When alunite (KAl₃S₂O₁₄H₆) is calculated with MS2, the unit cell volume (hexagonal axes) is 735.5 Å³, the number of formula units Z is 3 and the volume per atom is 9.430 Å³.
We ran SevenNet-l3i5 (machine-learned potential) on Ta2Mo3C2N3 in P3m1 and found that its unit cell volume (10 atoms) is 106.1 Å³.
We ran r2SCAN meta-GGA on AgMo6Se8 in R-3 and found that its unit cell volume (hexagonal axes, 45 atoms) is 945.0 Å³.
When Ca₃O₂ in P3̄ is calculated with r2SCAN meta-GGA, the unit cell volume (80 atoms) is 1547 Å³.
We ran rev-vdW-DF2 on PtHf₃Se₈ in P3̄m1 and found that its unit cell volume (12 atoms) is 288.7 Å³.
We ran GGA-PBEsol on SrPb2SnTe4 in P4/mmm and found that its unit cell volume is 269.2 Å³ and its number of atoms in the cell is 8.
We ran GGA-PBEsol on RuLaSi₃ in I4mm and found that its unit cell volume (Z = 2) is 177.0 Å³.
When W₂LaLiSe₈ in I4̄ is calculated with PET-MAD-S 1.6 (machine-learned potential), the unit cell volume is 650.6 Å³ and the number of atoms in the cell is 24.
When SiSe in Cmc21 is calculated with DFT-LDA, the unit cell volume (8 atoms) is 182.5 Å³.
When BaMg2Sb2 in P-3m1 is calculated with rev-vdW-DF2, the unit cell volume (5 atoms) is 166.3 Å³.
We ran PET-OMAD-S (machine-learned potential) on V10Sn3Si3 in P-62m and found that its unit cell volume is 234.9 Å³, its number of formula units Z is 1 and its volume per atom is 14.68 Å³.
We ran MACE-MPA-0 (machine-learned potential) on ZnCuRh4O8 in F-43m and found that its unit cell volume (Z = 4) is 643.7 Å³.
When Pt₅Mn₂Ge in Pbam is calculated with r²SCAN+rVV10, the unit cell volume (16 atoms) is 237.0 Å³.
When Ag₂Ti in P4/nmm is calculated with r2SCAN meta-GGA, the unit cell volume is 103.4 Å³ and the number of formula units Z is 2.
We ran rVV10 on SnScTe₃ in P3̄1m and found that its unit cell volume is 341.6 Å³, its number of atoms in the cell is 10 and its volume per atom is 34.16 Å³.
We ran SevenNet-0 (machine-learned potential) on ZrSi2N4 in I-42d and found that its unit cell volume (28 atoms) is 302.8 Å³.
We ran PET-OMAD-S (machine-learned potential) on GaSbO4 in P2/c and found that its unit cell volume is 128.1 Å³ and its number of formula units Z is 2.
We ran r2SCAN meta-GGA on Ni₁₂Ho₂As₇ in P6̄ and found that its unit cell volume (21 atoms) is 282.9 Å³ and its volume per atom is 13.47 Å³.
When CsCl-type CoAl is calculated with SCAN, the unit cell volume is 22.19 Å³, the number of atoms in the cell is 2 and the volume per atom is 11.10 Å³.
When WZn in P21/m is calculated with PET-MAD-S 1.6 (machine-learned potential), the unit cell volume is 59.21 Å³ and the number of formula units Z is 2.
We ran PET-OMat-S (machine-learned potential) on BaSr2In in I4/mmm and found that its unit cell volume is 754.1 Å³ and its number of formula units Z is 4.
When AuLaGe in P6₃mc is calculated with GGA-PBE, the unit cell volume is 144.5 Å³, the number of atoms in the cell is 6 and the volume per atom is 24.09 Å³.
We ran HSEsol on Mg16Zn16OTe31 in Cmm2 and found that its unit cell volume (Z = 2) is 3807 Å³ and its volume per atom is 29.74 Å³.
When Ge₂NbMo₂Te₅ in I4̄2m is calculated with r²SCAN+rVV10, the unit cell volume is 862.8 Å³, the number of atoms in the cell is 40 and the volume per atom is 21.57 Å³.
We ran r²SCAN+D3(BJ) on HSe in P41212 and found that its unit cell volume (16 atoms) is 291.6 Å³.
We ran r2SCAN meta-GGA on Cu₄PdU in F4̄3m and found that its unit cell volume is 339.3 Å³, its number of formula units Z is 4 and its volume per atom is 14.14 Å³.
We ran GGA-PBEsol on normal spinel Mg2SnO4 in Fd-3m and found that its unit cell volume (56 atoms) is 631.7 Å³.
We ran GGA-PBEsol on Fe3CoNi4 in C2/m and found that its unit cell volume (Z = 2) is 170.8 Å³.
When NbYSe₄ in C2/c is calculated with GGA-PBEsol, the unit cell volume is 570.8 Å³ and the number of atoms in the cell is 24.
When Na₂RbTeF in P4/mmm is calculated with GGA-PBEsol, the unit cell volume (Z = 1) is 127.4 Å³.
When Ba6Al2O8(O2) in I4/m is calculated with r2SCAN meta-GGA, the unit cell volume (Z = 2) is 631.4 Å³ and the volume per atom is 17.54 Å³.
When MoSrPO₂ in P4/mmm is calculated with SOGGA, the unit cell volume is 76.31 Å³, the number of atoms in the cell is 5 and the volume per atom is 15.26 Å³.